Computed values

At the DFT (LDA) level, Nb_{V} in Ta2V3Mo (space group R-3m) (1 out of 12) (remark: doubtful: it includes the strain energy of another functional's geometry) shows a substitution energy of 0.63 eV.
At the r²SCAN shifted to the HSE06 gap with spin–orbit coupling level, Cs2UO2F4 (space group C2/m) shows a refractive index at 589 nm (at 34° from c) of 1.55, a refractive index at 589 nm (along b) of 1.57 and a refractive index at 589 nm (at 35° from a) of 1.69.